First-principles data

Calculations on the F_O–Mg_Al center in corundum (Al2O3) with DFT-r2SCAN yield a (0/2-) charge transition level above the VBM of 7.23 eV.
With r2SCAN with HSE06 band edges, we obtain for the point defect H_i in Zn4KP3 (space group R-3m) a (+/-) charge transition level above the VBM of 0.75 eV and a (+/-) charge transition level below the CBM of 0.45 eV.
Calculations on the point defect V_Mo in majindeite (Mo3Mg2O8) with DFT-HSE06 yield a (-/2-) charge transition level above the VBM of 2.13 eV and a (-/2-) charge transition level below the CBM of 0.85 eV.
Calculations on the point defect Ni_Zn in AlZn2AgS4 (space group I-42m) with DFT-HSE06 yield a (0/-) charge transition level above the VBM of 2.18 eV and a (0/-) charge transition level below the CBM of 0.91 eV.
Calculations on the point defect F_O in K3CO3F (space group R-3c) with r2SCAN with HSE06 band edges yield a (+/0) charge transition level above the VBM of 2.82 eV, a (+/0) charge transition level below the CBM of 3.06 eV, a (0/-) charge transition level above the VBM of 3.61 eV and a (0/-) charge transition level below the CBM of 2.26 eV.
With DFT-HSE06, we obtain for interstitial H in MgHfN2 (space group I41/amd) a (+/0) charge transition level above the VBM of 1.78 eV and a (+/0) charge transition level below the CBM of 0.00 eV.
Calculations on the point defect C_O in laurionite-type PbOHI with DFT-HSE06 (remark: further charges may be stable) yield a (+/0) charge transition level above the VBM of 1.80 eV, a (+/0) charge transition level below the CBM of 1.89 eV, a (0/2-) charge transition level above the VBM of 2.05 eV and a (0/2-) charge transition level below the CBM of 1.63 eV.
With DFT-HSE06, we obtain for the point defect H_i in Ge3Sb2O9 (space group P63/m) a (+/-) charge transition level above the VBM of 2.90 eV and a (+/-) charge transition level below the CBM of 1.57 eV.